ordered In0.4Ga0.6As0.6Sb0.4 in R3m was studied in r2SCAN, where its formation energy equals -0.29 eV per atom. Within r2SCAN, Ag1 Au1 Sc2 in Fm-3m is found to have a formation energy of -0.58 eV per atom. Within r2SCAN, N5 Ti6 in C2/m is found to have a formation energy of -1.85 eV per atom. Within r2SCAN+SOC, ordered In0.5Ga1.5SSe2 in P1 (remark: doubtful: it includes the strain energy of another functional's geometry) is found to have a formation energy of -0.73 eV per atom. Br3 Cl1 Ge1 Na2 in Immm was studied in MACE-MPA-0 (machine-learned potential), where its formation energy equals -1.22 eV per atom. Within HSE06, Al2 Ba1 Sn3 in P6/mmm (remark: doubtful: it includes the strain energy of another functional's geometry) is found to have a formation energy of -0.12 eV per atom. Within r2SCAN+rVV10, Ag1 Sb1 Se1 in Pnma is found to have a formation energy of -0.09 eV per atom. Within r2SCAN, Zr4Pt in I4/mmm is found to have a formation energy of -0.43 eV per atom. Ge1 Sc3 in Pm-3m was studied in r2SCAN, where its formation energy equals -0.41 eV per atom. Co4 Ir1 in I4/m was studied in r2SCAN, where its formation energy equals 0.02 eV per atom. Within r2SCAN, CoNi in Pmmn is found to have a formation energy of -0.01 eV per atom. Within r2SCAN, Ag1 Ge4 Mn5 in Amm2 is found to have a formation energy of -0.09 eV per atom. Within r2SCAN+rVV10, In1 Na5 Se4 in Pbca is found to have a formation energy of -1.15 eV per atom. Within r2SCAN+rVV10, Mg1 O1 Sc2 in R-3m is found to have a formation energy of -1.61 eV per atom. Within r2SCAN, SrMg2Cu2Sn2 in R-3m is found to have a formation energy of -0.34 eV per atom. Within r2SCAN, Rh4 Ti3 Zn1 in P4/mmm is found to have a formation energy of -0.80 eV per atom. Within PBEsol, Au5 Cr1 in C2/m is found to have a formation energy of 0.06 eV per atom. Ag2 Se2 Sr1 in I4/mmm was studied in RPA@r2SCAN, where its formation energy equals -0.94 eV per atom. ordered Si0.5Ge0.25Sn0.25 in Fmm2 was studied in r2SCAN+SOC (remark: doubtful: it includes the strain energy of another functional's geometry), where its formation energy equals 0.19 eV per atom. Within HSE06, Pt1 Sr1 Te1 in I41md is found to have a formation energy of -1.25 eV per atom. Within HSE06, F6 Fr2 Pd1 in Fm-3m is found to have a formation energy of -2.18 eV per atom. Within r2SCAN, Pt2 Sc1 Sr1 Zn2 in P-3m1 is found to have a formation energy of -0.87 eV per atom. Within r2SCAN, Na3In2GaO6 in C2/m is found to have a formation energy of -1.92 eV per atom. Within r2SCAN, Rb1 Se1 Tl1 in R3m is found to have a formation energy of -0.87 eV per atom. Within WC, Al3 Mo1 Ti4 in P4/mmm (remark: doubtful: it includes the strain energy of another functional's geometry) is found to have a formation energy of -0.34 eV per atom. Mo2 Nb1 S4 Se2 in P3m1 was studied in r2SCAN+D3(BJ), where its formation energy equals -0.97 eV per atom. Within r2SCAN, BaMg13 in Fm-3c is found to have a formation energy of -0.05 eV per atom. Within r2SCAN, Eu3 O7 Ru1 in Cmcm is found to have a formation energy of -2.58 eV per atom. C1 Cr1 N4 Nb4 in I4mm was studied in PBEsol, where its formation energy equals -0.97 eV per atom. Within r2SCAN, Ge1 S4 Sc5 in I4/m is found to have a formation energy of -1.91 eV per atom. In the lab, LaMg (Pm-3m) shows a formation enthalpy of -4.3 kcal/mol (298 K). B2 LaMg was studied in vdW-DF3-opt2, where its formation energy equals -0.10 eV per atom. Within HSE06, BaCaAsF in P4/nmm is found to have a formation energy of -2.27 eV per atom.